Compound	Space group	Case	Method	Remark	E_vac − E_VBM [eV]
Ag2SiTe3	Cmc21	(010) surface, 3.8 Å film	hybrid DFT (HSE06)	-	5.65
monoclinic Ga2Ge2O7(010)	C2/m	terminated by Ga over 2 O, from the bulk band edges	DFT (r2SCAN)	-	8.64
beta-NaCaAlF6(10-10)	-	terminated by F over F, F and Ca, from the bulk band edges	DFT (r2SCAN)	-	9.86
rhombohedral HgZn2S3(11-20)	R3m	film thickness 3.9 Å	WC	-	6.11
orthorhombic Al3PAs2(010)	Imm2	film thickness 11.9 Å	DFT (PBEsol)	-	5.45
CsNO3	P31	(11-20) surface, ending in O over 2 O and Cs3N3O2, from the bulk band edges	DFT (r2SCAN)	-	6.18
monoclinic AgMo3O6(PO4)2(10-1)	P2_1/m	terminated by Ag (out of AgMo) over 2 O, Mo, O, O, O, O, Mo (out of AgMo) and P, from the bulk band edges	hybrid DFT (HSE06)	-	6.60
GaRuF6	R-3	(11-20) surface, ending in 2 F over F, from the bulk band edges	DFT (r2SCAN)	-	7.33
PbSnTe2	Amm2	sheet, 2 layers	rev-vdW-DF2	doubtful	4.12
triclinic C26H36Cd2N2S6(001)	P-1	terminated by H over CH4 (out of CdCH6), C (out of CS) and CNH2, from the bulk band edges	hybrid DFT (HSE06)	-	4.28
monoclinic KNH2(111)	P2_1/m	terminated by H over N, from the bulk band edges	hybrid DFT (HSE06)	-	3.86
La3Gd5O12	I212121	(101) surface, ending in LaO2 over Gd2O2, from the bulk band edges	hybrid DFT (HSE06)	-	5.25